Q: What does r2SCAN+rVV10 give for ordered AgTe0.5Se0.5 (Cm)?
A: The energy of formation is 0.01 eV/atom.

Q: What does DFT-r2SCAN give for SrAuIn4 (Pmma)?
A: The reflectance (450 nm) is 73 %, the reflectance (550 nm) is 71 %, the reflectance (633 nm) is 69 % and the reflectance (650 nm) is 69 %.